r2SCAN run on NbNaSe2 [P63/mmc], for T = 300 K finished: lattice thermal conductivity = 9.5 W/m-K, kL (no isotope scattering) = 9.8 W/m-K, κph with boundary scattering for 100 nm grains = 6.3 W/m-K, thermal diffusivity α (lattice only) = 5.0 mm²/s, constant-volume heat capacity = 1.89 MJ/(m³ K), anharmonic phonon line width in % of frequency (heat-capacity-weighted average) = 0.85
r2SCAN run on Li2SeO4 [R-3], at 600 K finished: lattice thermal conductivity = 2.2 W/m-K, kL (no isotope scattering) = 2.2 W/m-K, κph with boundary scattering for 100 nm grains = 1.9 W/m-K, thermal diffusivity α (lattice only) = 0.72 mm²/s, constant-volume heat capacity = 2.98 MJ/(m³ K), anharmonic phonon line width in % of frequency (heat-capacity-weighted average) = 5.8
r2SCAN+rVV10 run on Sr6SeS5 [C2/m], for T = 600 K finished: lattice thermal conductivity = 4.0 W/m-K, kL (no isotope scattering) = 4.0 W/m-K, κph with boundary scattering for 100 nm grains = 2.6 W/m-K, thermal diffusivity α (lattice only) = 2.7 mm²/s, constant-volume heat capacity = 1.47 MJ/(m³ K), anharmonic phonon line width in % of frequency (heat-capacity-weighted average) = 2.6
r2SCAN run on monazite-type calcium sulphate [P21/c], for T = 600 K finished: phonon thermal conductivity along the a axis = 1.4 W/m-K, LTC along the b-axis = 1.3 W/m-K, lattice thermal conductivity along the c axis = 1.3 W/m-K
r2SCAN+U run on Fe2O5Te [P21/c], for T = 300 K finished: phonon thermal conductivity along the a axis = 4.6 W/m-K, LTC along the b-axis = 4.5 W/m-K, lattice thermal conductivity along the c axis = 4.2 W/m-K
r2SCAN+rVV10 run on Janus SnSeS, for T = 600 K finished: phonon thermal conductivity along the a axis = 5.6 W/m-K, LTC along the b-axis = 5.6 W/m-K, lattice thermal conductivity along the c axis = 0.91 W/m-K
r2SCAN+U run on Mn2NdO5 [Pbam], for T = 600 K finished: lattice thermal conductivity = 6.2 W/m-K, kL (no isotope scattering) = 6.2 W/m-K, κph with boundary scattering for 100 nm grains = 4.1 W/m-K, thermal diffusivity α (lattice only) = 1.9 mm²/s, constant-volume heat capacity = 3.28 MJ/(m³ K), anharmonic phonon line width in % of frequency (heat-capacity-weighted average) = 2.1
r2SCAN run on ZrCuSiAs-type MnLaAsO [P4/nmm], for T = 600 K finished: phonon thermal conductivity along the a axis = 6.3 W/m-K, LTC along the b-axis = 6.3 W/m-K, lattice thermal conductivity along the c axis = 2.5 W/m-K